Computed values

formula & space group & functional & E_f [eV atom⁻¹] \\
\hline
tetragonal RhPtGa₄ & P4/mmm, #123 & r²SCAN & -0.55 \\
orthorhombic LiTl₂AsS₄ & Fddd, #70 & r2SCAN+rVV10 & -0.50 \\